1. NbP4O12 [C2/c], at 300 K: r²SCAN phonon frequency at which cumulative κ_lat reaches 50% of the total 51 cm⁻¹
2. SrC2O2N2 [R3c], N vacancy defect, 18b position, fractional coordinates 0.04, 0.13, 0.38, equilibrated with the material's decomposition products: r2SCAN with HSE06 band edges defect formation energy with EF halfway between the VBM and CBM 1.77 eV
3. Zr5ZnSb9 [P4/n]: r²SCAN Zr 4d contribution to N(EF) in states per eV per Zr atom 0.47, Zn 3d contribution to N(EF) in states per eV per Zn atom 0.010, Sb 5s contribution to N(EF) in states per eV per Sb atom 0.022, Sb 5p contribution to N(EF) in states per eV per Sb atom 0.18
4. LaCo2Al [P6_3/mmc]: r2SCAN+SOC magnetic anisotropy energy density -1.16 MJ/m³, MAE -0.29 meV per magnetic atom, spin magnetisation 0.45 T
5. Cu3VTe2S2 [Cmm2], p-type carriers: r2SCAN+SOC (remark: The undoped crystal's own electrons and holes change the coefficient by 10 μV/K or more up to 10¹⁸ per cm³ at 600 K and up to 10¹⁹ at 900 K, and the second set's often at heavier doping and lower temperature too. Those values hang on the gap, and on giving electrons and holes the same relaxation time. r2SCAN usually makes a gap too narrow) Seebeck coefficient (1e+18 cm⁻³ doping, 900 K) 320 μV K⁻¹, Seebeck coefficient (1e+19 cm⁻³ doping, 900 K) 367 μV K⁻¹, Seebeck coefficient (1e+20 cm⁻³ doping, 900 K) 241 μV K⁻¹, Seebeck coefficient (1e+21 cm⁻³ doping, 900 K) 117 μV K⁻¹
6. Sc2Ni3PtGa2 [P3m1]: r²SCAN bulk modulus B 140 GPa
7. Zr2Ag3In3 [Pmmm]: r²SCAN volume-normalised absorption cross-section of a small spherical particle in water over 400–700 nm 15 μm²/μm³, volume-normalised absorption cross-section of a small spherical particle in water over 700–1350 nm 8.2 μm²/μm³
8. CrNi [P4/mmm]: r²SCAN interband ε2 at 3 eV 22, interband ε2 at 5 eV 7.8
9. CaZnGeO4 [Cmcm], temp. 300 K: r²SCAN v_median of heat carriers along the axis of largest κ 3.2 km/s, median lifetime of phonons carrying heat along the best-conducting direction 8.0 ps
10. YMnAl4 [Pmma]: r²SCAN d(log moment)/d(log volume) 1.73, bulk modulus of elasticity 89.0 GPa
11. AgNi2Te3 [P-3m1]: r²SCAN spectral width of the hyperbolic regime 0.00 eV, average interband ε₂ between 800 and 2500 nm 31
12. MnV2Se3 [P6_3/mmc]: r²SCAN largest atomic magnetic moment 4.33 μ_B, saturation magnetization 0.00 T, lowest energy among non-FM spin configurations, referenced to FM -175 meV per magnetic atom
13. BaZn2Si2O7 [Cmcm], antisite Ba on the Zn sublattice: DD-RSH-CAM ε(+2/+1) − Ev 0.61 eV, Ec − ε(+2/+1) 7.04 eV, ε(+1/0) − Ev 1.61 eV, Ec − ε(+1/0) 6.04 eV
14. SrAg2F6 [P2_1/m]: r²SCAN silver electric field gradient (Vzz) -16.1 ×10²¹ V/m², asymmetry parameter η of the Ag EFG tensor 0.60, strontium electric field gradient (Vzz) 1.29 ×10²¹ V/m², asymmetry parameter η of the Sr EFG tensor 0.60, magnitude of CQ(Sr) 9.50 MHz, highest NQR transition frequency for Sr 1.54 MHz
15. YSc2Cu4Ge2Si2 [Immm]: r²SCAN interband ε2 at 3 eV 18, interband ε2 at 5 eV 10
16. Sc4InS2 [Cmcm]: r²SCAN average atomic basin volume of scandium from Bader analysis 13.6 Å^3, average atomic basin volume of indium from Bader analysis 39.2 Å^3, average atomic basin volume of sulfur from Bader analysis 25.3 Å^3
17. Hg3AsS4Cl [P63mc], holes: HSE06+SOC maximum power factor divided by relaxation time at 600 K 20 ×10¹⁰ W/(m K² s), maximum power factor divided by relaxation time at 900 K 26 ×10¹⁰ W/(m K² s)
18. SrAu5In [I-4m2]: r²SCAN (remark: metallic, and in good metals electrons carry most of the heat) K/G 4.79, longitudinal sound velocity vL 3.04 km/s, shear wave velocity 1.23 km/s, Debye sound velocity vD 1.39 km/s, Debye temperature (ΘD) 151 K, lower limit of lattice thermal conductivity 0.41 W m-1 K-1
19. MgZnO2 [Pna2_1], (010) face: r²SCAN E_surf 1.35 J m-2
20. HfTiSnPtSe8 [P2/m]: BEEF-vdW (remark: doubtful: it relaxed to a cell whose proportions differ from the given one's by over 8%) volume 26.8 Å³ per atom
21. LaCo2SnSi [I4mm]: r²SCAN frequency of the lowest Γ-point optical mode (negative values denote imaginary frequencies) 125.0 cm⁻¹
22. Pm-3m YbPd (110) on top of Pnma P2O5 (100): r2SCAN+rVV10 shortest nearest-neighbour distance across the interface 2.49 Å, interfacial dipole shift -0.375 eV
23. Mg4IrPt3 [P4/mmm]: r²SCAN (remark: elastically unstable) density 11.9 g/cc
24. HfZrFeRh [F-43m]: r²SCAN hafnium site moment -0.24 μ_B, zirconium site moment -0.26 μ_B, iron site moment 1.80 μ_B, rhodium site moment 0.30 μ_B
25. chalcopyrite Ga2AsP: r2SCAN+SOC undoped electrical conductivity over relaxation time at 900 K 0.00068 ×10¹⁸ per Ω m s
26. LuBiAl2O6 [P4/mmm]: SevenNet-l3i5 (machine-learned potential) volume 10.4 Å³ per atom
27. Ca4Au5In [P4/mmm]: r²SCAN real part of the dielectric function at 633 nm -8.6, ε″(633 nm) 9.5
28. FeIn2AlO6 [R3]: r2SCAN+U rms displacement of O along c at 298 K 0.074 Å, u_rms,⊥c(O, 298 K) 0.067 Å
29. PbGe(PO4)2 [C2/m]: r²SCAN m*h,b 1.2 m0, hole mass mh at 15 degrees from [10−1] 1.4 m0, hole mass mh at 12 degrees from [101] 15 m0
30. Sc3P [Pnma]: r²SCAN volume-normalised absorption cross-section of a small spherical particle in water over 400–700 nm 23 μm²/μm³, volume-normalised absorption cross-section of a small spherical particle in water over 700–1350 nm 6.4 μm²/μm³
31. NbMoB2 [Pmc2_1]: r²SCAN shear elastic modulus 188 GPa, Young's modulus E 466 GPa, Poisson's ratio 0.24, density 8.05 g/cc, bulk modulus of elasticity 297 GPa, universal elastic anisotropy (AU) 0.16
32. ZnAl4As4Se [R3m]: r²SCAN max. EO coefficient rij 1.61 pm/V, (n³r)_max 35.4 pm/V, largest n³r divided by the dielectric constant along the field 3.49 pm/V